compound, symmetry, system, theory, result
Ni2AuCu, "I-4m2, no. 119", "neutral vacant Au site, 32-atom simulation cell", PBEsol+DMFT, largest lasting moment of a d shell in the paramagnet 0.415 μB; largest instantaneous moment of a d shell 1.018 μB
MgNi3S4, "P-43m, no. 215", shear strain of +3% between the [001] and [110] directions, PBEsol+DMFT, largest lasting moment of a d shell in the paramagnet 0.215 μB; largest instantaneous moment of a d shell 1.109 μB; mass enhancement of the quasiparticles 1.507